Fe3Ge (space group Pm-3n)
functional: PET-OMat-S (machine-learned potential)
formation energy: -0.09 eV/atom

orthorhombic zinc silicon nitride, strained +1.8% in shear between [001] and [100]
functional: vdW-DF-cx
computed smallest direct gap: 3.726 eV

Sc2GeN (space group P63/mmc)
functional: DFT-PBEsol
remark: without LO-TO splitting
highest zone-center phonon frequency: 488 cm-1

C5H9AuBr3N (space group Pnma)
functional: r²SCAN+rVV10
field gradient Vzz (N): -0.93 ×10²¹ V/m²
quadrupole coupling size (N): 0.460 MHz
highest NQR line (N): 0.364 MHz

GaAlSn (space group P21/m)
functional: DFT-r2SCAN
interband ε2 (3 eV): 8.0
interband ε2 (5 eV): 1.9

Pd7Cu (space group I4/mmm), in the Ag7Cu lattice
functional: SevenNet-l3i5 (machine-learned potential)
elastic constant C44: 32.65 GPa
Poisson's ratio (Hill average): 0.345
longitudinal speed of sound in a polycrystal: 3.025 km/s
transverse speed of sound in a polycrystal: 1.472 km/s
elastic Debye temperature: 190.2 K

alpha-tellurium(IV) oxide, V(O)
functional: r²SCAN with HSE06 band edges
remark: further charges may be stable
emission width at 300 K (electron capture at charge +2): 0.68 eV

Ba2ScHO3 (space group I4mm)
functional: DFT-r2SCAN
rms displacement at 298 K (Ba, c): 0.080 Å
rms displacement at 298 K (Ba, perpendicular to c): 0.088 Å
rms displacement at 298 K (Sc, c): 0.084 Å
rms displacement at 298 K (Sc, perpendicular to c): 0.065 Å
rms displacement at 298 K (O, c): 0.104 Å
rms displacement at 298 K (O, perpendicular to c): 0.098 Å

ZrTaNbMoS8 (space group Cm), 1/1 SL
functional: DFT (LDA)
computed band gap: 0.00 eV

Ac2SeTeH2 (space group P-3m1), in the Ac2SeTeF2 lattice
functional: TASK
computed band gap: 3.40 eV

CsCuS4 (space group P212121), As(S), 4a (0.15, 0.36, 0.85), allowed μ_i giving the lowest defect ΔH_f
functional: r²SCAN+rVV10 with HSE06 band edges
formation energy with Fermi level at valence band top (charge +1): 0.43 eV
formation energy with Fermi level at valence band top (charge 0): 1.13 eV
formation energy with Fermi level at valence band top (charge -1): 2.61 eV

Cu6Sn (space group P312)
functional: DFT-r2SCAN
volume: 13.6 Å³/atom